According to PET-OMat-S (machine-learned potential), Sn2SeTe (R-3m) has a cell volume (hexagonal axes, 12 atoms) of 362.2 Å³. At the r2SCAN+U level, cubic Mg₆VO₈ (Fm3̄m) shows a conventional cell volume of 592.8 Å³, a number of formula units Z of 4 and a volume per atom of 9.880 Å³. At the PBEsol level, monoclinic ordered Si₀.₅Ge₂.₅N₄ (Pm) shows a unit-cell volume of 168.3 Å³ and a number of atoms in the cell of 14. According to PBE, orthorhombic Ge₃Si₅ (Cmm2) has a conventional cell volume of 346.7 Å³, a number of formula units Z of 2 and a volume per atom of 21.67 Å³. At the r2SCAN+SOC level, cubic rubidium hexachloroplumbate (Rb₂PbCl₆) (Fm3̄m) shows a volume of the conventional unit cell of 1089 Å³ and a number of atoms in the cell of 36. According to PBEsol, Si3C2Ge (I-4m2) has a conventional cell volume of 157.3 Å³, a number of formula units Z of 2 and a volume per atom of 13.11 Å³. At the LDA level, orthorhombic H₅NCl₂ (Imm2) shows a unit cell volume of 199.6 Å³ and a number of formula units Z of 2. According to SevenNet-0 (machine-learned potential), tetragonal CeCoNiAs₂ (P4/nmm) has a unit cell volume of 163.7 Å³ and a number of formula units Z of 2. At the optB86b-vdW level, Bi2Sn3Se6 (Pnma) shows a unit cell volume (Z = 4) of 1247 Å³. At the r2SCAN level, hexagonal YbMg₄Cu (P6̄2m) shows a volume of the conventional unit cell (Z = 3) of 398.0 Å³ and a volume per atom of 22.11 Å³. According to HSE06, trigonal Zr₆C (P3̄1m) has a unit-cell volume (Z = 1) of 148.4 Å³. According to r2SCAN+rVV10, tetragonal CsAgFeTe₂ (I4̄m2) has a unit cell volume (10 atoms) of 310.5 Å³. According to r2SCAN+rVV10, monoclinic Hg₂Zn₂TeSe₃ (C2) has a unit-cell volume of 428.6 Å³ and a number of atoms in the cell of 16. According to r2SCAN, monoclinic CaPd₂SeO₆ (P2₁/c) has a unit cell volume (Z = 8) of 1088 Å³. According to HSE06+D3, tetragonal KCu₂PS₄ (I4̄2m) has a conventional cell volume of 303.8 Å³ and a number of formula units Z of 2. According to SevenNet-0 (machine-learned potential), rutile niobium dioxide (P4₂/mnm) has a cell volume (6 atoms) of 73.31 Å³. At the r2SCAN0 level, tetragonal vanadyl molybdate (VMoO₅) (P4/n) shows a unit cell volume of 186.5 Å³ and a number of atoms in the cell of 14. At the r2SCAN level, scheelite yttrium orthophosphate shows a volume of the conventional unit cell of 259.9 Å³, a number of formula units Z of 4 and a volume per atom of 10.83 Å³. At the PBEsol level, orthorhombic TiW₂NbO₈ (Cmmm) shows a unit cell volume (Z = 2) of 264.9 Å³. According to PET-MAD-S 1.6 (machine-learned potential), orthorhombic HfScW₂Mo₂ (Imm2) has a unit cell volume of 218.4 Å³ and a number of atoms in the cell of 12. According to HSE06+D3, rhombohedral zinc indium selenide (ZnIn₂Se₄) (R3m) has a volume of the conventional unit cell (hexagonal axes) of 551.2 Å³ and a number of atoms in the cell of 21. At the r2SCAN level, orthorhombic PtNi₇B₄ (Cmm2) shows a volume of the conventional unit cell (Z = 2) of 216.9 Å³. At the PBEsol level, Ba2CuZn (R3m) shows a unit cell volume (hexagonal axes) of 424.3 Å³ and a number of formula units Z of 3. According to r2SCAN, tetragonal Pd₄PtAu₄ (I4/mmm) has a unit cell volume (Z = 2) of 289.1 Å³ and a volume per atom of 16.06 Å³.